First-principles data

Task: estimate the HSE result for Mo2C (space group P-3m1).
Answer: ΔEf -0.1 eV/atom
Experiment gives Mo2C (phase not stated) a formation enthalpy of -10.9 kcal/mol (298 K).

Q: What does r²SCAN give for tetragonal InPt2Zr2 (space group P42/mnm)?
A: The ΔEf is -1.1 eV/atom.

Task: estimate the r²SCAN result for Na4InRh3O8 (space group R-3m).
Answer: ΔEf -1.5 eV/atom

Q: What does SevenNet-0 (machine-learned potential) give for orthorhombic Mo2AsP (space group Imm2)?
A: The ΔEf is -0.4 eV/atom.

Task: estimate the r²SCAN result for cubic ReCs3H6 (space group Fm-3m).
Answer: ΔEf -0.1 eV/atom

Q: What does r²SCAN give for tetragonal AuNiLaSi2 (space group I-4m2)?
A: The ΔEf is -0.7 eV/atom.

Task: estimate the r2SCAN+rVV10 result for triclinic C14H28CoN2O16P4 (space group P-1).
Answer: ΔEf -0.9 eV/atom

Task: estimate the r²SCAN result for monoclinic TiAlScSrO6 (space group P21).
Answer: ΔEf -3.4 eV/atom

Q: What does r²SCAN give for monoclinic RhNi (space group C2)?
A: The ΔEf is 0.0 eV/atom.

Q: What does r²SCAN give for SmGaTe2 (space group P21/m)?
A: The ΔEf is -1.1 eV/atom.

Task: estimate the r²SCAN result for orthorhombic Ir2RhV (space group Amm2).
Answer: ΔEf -0.5 eV/atom

Task: estimate the r²SCAN result for monoclinic Cs3BAsP (space group Cc).
Answer: ΔEf -0.6 eV/atom

Task: estimate the r²SCAN result for tetragonal TiSiO4 (space group I-4m2).
Answer: ΔEf -3.1 eV/atom

Task: estimate the r²SCAN result for MnSe (space group Cmcm) (remark: not the ground state).
Answer: ΔEf -0.9 eV/atom
Experimentally, MnSe (cubic, Fm-3m) has a formation enthalpy of -155.6 kJ/mol (298 K).

Task: estimate the HSE06+D3 result for Rb2Na2Sn2Sb2BrCl (space group P-3m1).
Answer: ΔEf -1.0 eV/atom

Q: What does r2SCAN+rVV10 give for monoclinic K6OBr2Cl2 (space group C2/m)?
A: The ΔEf is -1.8 eV/atom.